Simulation summary

| Formula | Symmetry | System | Functional | Remark | Result |
|---|---|---|---|---|---|
| RbBa2Cr2Cl11 | I4/mmm, #139 | - | DFT-HSE06 | - | highest Cr on-site moment magnitude within atom-centered spheres 2.74 Bohr magnetons |
| TlYSnBr6 | P-31c, #163 | - | r²SCAN+rVV10 | - | principal component of the electric field gradient at the thallium site 1.50 ×10²¹ V/m²; electric field gradient asymmetry η at the thallium nucleus 0.00; principal component of the electric field gradient at the yttrium site -0.119 ×10²¹ V/m²; electric field gradient asymmetry η at the yttrium nucleus 0.00; principal component of the electric field gradient at the tin site 0.80 ×10²¹ V/m²; electric field gradient asymmetry η at the tin nucleus 0.00 |
| WSSe | P3m1, #156 | - | r²SCAN+D3(BJ) | doubtful: two programs disagree under rVV10 | c 25.49 angstrom |
| ordered CuIn0.5Al0.5Te2 | I-4, #82 | - | r²SCAN+rVV10 | - | energy above the convex hull 2 meV atom⁻¹; E_coh 3.45 eV per atom; D_calc 5.70 g/cm3; formation enthalpy with spin-orbit coupling -0.354 eV per atom |
| HgCd2O3 | R-3m, #166 | H interstitial defect (H(i)) | DD-RSH-CAM | - | E(+/0) - E_VBM 1.97 eV; E_CBM - E(+/0) 0.02 eV |
| cadmium selenide (CdSe) | P63mc, #186 | - | HSE06 with spin–orbit coupling | - | S (undoped, τ ∝ 1/DOS, 900 K) -790 uV/K |
| Si(NH3)2F4 | P21/c, #14 | - | r²SCAN+rVV10 | - | C44 24.1 GPa; C55 8.2 GPa; C66 4.5 GPa; C15 -9.7 GPa; C25 -14.3 GPa; C35 -1.9 GPa |
| MnNi6Ir | P4/mmm, #123 | - | DFT-r2SCAN | - | principal component of the electric field gradient at the manganese site -1.05 ×10²¹ V/m²; electric field gradient asymmetry η at the manganese nucleus 0.00; Mn quadrupolar coupling constant C_Q (absolute value) 8.34 MHz; highest NQR transition frequency for Mn 2.50 MHz |
| AlB2-type hafnium diboride | P6/mmm, #191 | -1% uniaxial strain along [1-100] | PET-OMAD-S (machine-learned potential) | - | E(ε) − E(0) 1.535 meV atom⁻¹; tension-positive uniaxial stress -4.925 GPa |
| Na3Ac2(BO3)3 | Amm2, #38 | - | DFT-HSE06 | - | calculated energy gap 5.19 eV |
| YRhIr2B2 | Cmmm, #65 | - | DFT-r2SCAN | - | mean Bader charge on yttrium atoms 1.79 e; mean Bader charge on rhodium atoms -0.41 e; mean Bader charge on iridium atoms -0.69 e; mean Bader charge on boron atoms 0.00 e |
| ordered Cd0.75Hg0.25S0.75Te0.25 | R3m, #160 | - | LC-ωPBE | - | mean atomic volume 26.6 Å^3/atom |